Calculated properties

PBEsol run on CoSi2 (P4/mmm) finished: net magnetisation per formula unit = 0.08 μB
PBE run on B2 CoFe (Pm-3m) finished: total spin moment = 4.55 μB per formula unit
r2SCAN run on Ti-Au compound Ti2Au3 (I4/mmm) (remark: another spin order may be lower) finished: net magnetic moment = 1.75 μB/formula unit
r2SCAN run on potassium tetrafluoroferrate(III) (R3m) finished: total spin moment = 1.67 μB/formula unit
r2SCAN+rVV10 run on Rb2Al2Se3S (P1) finished: magnetic moment = 0.00 μB/formula unit
r2SCAN run on Ta3C (P-1) finished: net moment = 0.00 μB/formula unit
r2SCAN run on Rh-Ti-Ga compound Rh2TiGa (Fm-3m) finished: net moment per formula unit = 0.00 μB
r2SCAN run on Nd-Mg-Ga compound NdMg4Ga2 (P42/mnm) (remark: 4f moments left out) finished: magnetic moment per formula unit = 0.00 μB
r2SCAN run on Fe4Pd5Cu (P4/mmm) finished: net magnetic moment = 14.23 μB per formula unit
AM05 run on Ba2GdInTe5 (Cmc21) finished: total magnetic moment = 7.00 μB per formula unit
r2SCAN+rVV10 run on V2WMoS8 (P3m1) (remark: another spin order may be lower) finished: total spin moment = 1.87 μB per formula unit
PBE run on cubic Laves phase TaCo2 finished: net moment per formula unit = 0.74 μB
AM05 run on Mn-In-Al compound Mn2InAl (P4/mmm) (remark: another spin order may be lower) finished: magnetic moment per formula unit = 4.85 μB
r2SCAN+U+rVV10 run on copper cadmium chloride CuCdCl4 (C2/c) finished: magnetic moment per formula unit = 0.00 μB
r2SCAN run on Fe-Al compound Fe4Al3 (P1) (remark: the magnetic order is undecided) finished: total spin moment per formula unit = 0.00 μB
rSCAN run on chromium aluminum niobium selenide Cr2AlNbSe6 (R3) (remark: another spin order may be lower) finished: total magnetic moment = 4.0 μB per formula unit